{"formula": "Ce1 Cu1 K1 Te4", "sg": "P4/nmm", "xc": "r2SCAN+rVV10", "V_zz at the K nucleus [×10²¹ V/m²]": 0.06, "K quadrupolar asymmetry parameter η_Q": 0.00, "abs(C_Q) for K [MHz]": 0.088, "highest ν_NQR(K) [MHz]": 0.044, "V_zz at the Cu nucleus [×10²¹ V/m²]": 1.91, "Cu quadrupolar asymmetry parameter η_Q": 0.00}